First-principles data

formula & symmetry & system & functional & average selenium 3d5/2 XPS binding energy (initial-state estimate) [eV] & maximum Se 3d5/2 BE difference between sites (initial-state estimate) [eV] \\
\hline
rhombohedral MgIn2Se4 (magnesium indium selenide) & R-3m, #166 & element: Se & r2SCAN, initial state alone & 52.65 & 1.17 \\